First-principles data

NiAu2In3 in P3m1 | DFT (PBEsol) | cell volume V (6 atoms) 121.1 Å³ | volume per atom 20.18 Å³
CuGa3As2Te2 in P-4m2 | HSE06 hybrid DFT | cell volume V 201.5 Å³ | number of atoms in the cell 8